compound; symmetry; system; method; calculated energy band gap [eV]
Mn2Co3In; Cmmm; on the lattice of Mn2Co3Al; optPBE-vdW; 0.00
Zn5(CN2)4(OH)F; Imm2; -; r2SCAN+rVV10; 2.86